formula & symmetry & method & result \\
\hline
Rh3Cu2Sb & P-3m1 & r2SCAN & unscreened free-electron (Drude) plasma energy 4.34 eV; lowest bare plasma energy over all polarisations 3.84 eV; lowest bulk plasmon energy 18.86 eV; −ε′/ε″ (633 nm) 0.02; solar absorptance of an opaque sample 43 %; fraction of daylight transmitted by a 10-nm-thick film 23 % \\
UOs3 & Pm-3m & r2SCAN & unscreened free-electron (Drude) plasma energy 7.25 eV; lowest bulk plasmon energy 15.36 eV; solar absorptance of an opaque sample 35 %; fraction of daylight transmitted by a 10-nm-thick film 12 %; ⟨ε2^inter⟩ (800–2500 nm) 36 \\
YScAsTe & R3m & r2SCAN+rVV10 & unscreened free-electron (Drude) plasma energy 2.94 eV; lowest bare plasma energy over all polarisations 1.46 eV; lowest bulk plasmon energy 0.88 eV; onset of interband transitions 0.95 eV; transparency window width above the plasmon energy 0.07 eV; solar absorptance of an opaque sample 62 % \\
Ba2Zn4AlSi3 & P-4m2 & r2SCAN & unscreened free-electron (Drude) plasma energy 3.75 eV; lowest bare plasma energy over all polarisations 1.31 eV; lowest bulk plasmon energy 12.40 eV; solar absorptance of an opaque sample 46 %; fraction of daylight transmitted by a 10-nm-thick film 21 %; width of the hyperbolic region 0.00 eV \\
BaCaMgZn & F-43m & r2SCAN & unscreened free-electron (Drude) plasma energy 3.32 eV; lowest bulk plasmon energy 8.75 eV; −ε′/ε″ (633 nm) 0.53; solar absorptance of an opaque sample 38 %; fraction of daylight transmitted by a 10-nm-thick film 38 %; ⟨ε2^inter⟩ (800–2500 nm) 26 \\
La4Ni2Al5 & P2/m & r2SCAN & unscreened free-electron (Drude) plasma energy 3.38 eV; lowest bare plasma energy over all polarisations 2.58 eV; lowest bulk plasmon energy 12.53 eV; −ε′/ε″ (633 nm) 0.27; solar absorptance of an opaque sample 38 %; fraction of daylight transmitted by a 10-nm-thick film 26 % \\
RuZnGe4 & I4/mcm & r2SCAN & unscreened free-electron (Drude) plasma energy 2.86 eV; lowest bare plasma energy over all polarisations 1.73 eV; lowest bulk plasmon energy 17.89 eV; solar absorptance of an opaque sample 44 %; fraction of daylight transmitted by a 10-nm-thick film 15 %; width of the hyperbolic region 0.01 eV \\
Ca3Au4Ge4 & Immm & r2SCAN & unscreened free-electron (Drude) plasma energy 4.40 eV; lowest bare plasma energy over all polarisations 4.12 eV; lowest bulk plasmon energy 12.78 eV; −ε′/ε″ (633 nm) 0.03; solar absorptance of an opaque sample 45 %; fraction of daylight transmitted by a 10-nm-thick film 43 % \\
Fr2TlCuBr6 & Fm-3m & r2SCAN+rVV10 & unscreened free-electron (Drude) plasma energy 1.60 eV; lowest bulk plasmon energy 1.95 eV; transparency window width above the plasmon energy 2.14 eV; solar absorptance of an opaque sample 73 %; fraction of daylight transmitted by a 10-nm-thick film 92 %; ⟨ε2^inter⟩ (800–2500 nm) 8.9 \\
Y3Ag4SnS8 & R-3m & r2SCAN & unscreened free-electron (Drude) plasma energy 2.22 eV; lowest bare plasma energy over all polarisations 1.56 eV; lowest bulk plasmon energy 0.80 eV; onset of interband transitions 1.02 eV; transparency window width above the plasmon energy 0.22 eV; solar absorptance of an opaque sample 75 % \\
Hf4CuP & P4/mcc & r2SCAN & unscreened free-electron (Drude) plasma energy 3.26 eV; lowest bare plasma energy over all polarisations 2.80 eV; −ε′/ε″ (633 nm) 0.07; solar absorptance of an opaque sample 41 %; fraction of daylight transmitted by a 10-nm-thick film 24 %; ⟨ε2^inter⟩ (800–2500 nm) 42 \\
Ca4PtAu & P4/mmm & r2SCAN & unscreened free-electron (Drude) plasma energy 3.37 eV; lowest bulk plasmon energy 3.32 eV; transparency window width above the plasmon energy 0.00 eV; −ε′/ε″ (633 nm) 0.72; solar absorptance of an opaque sample 38 %; fraction of daylight transmitted by a 10-nm-thick film 39 % \\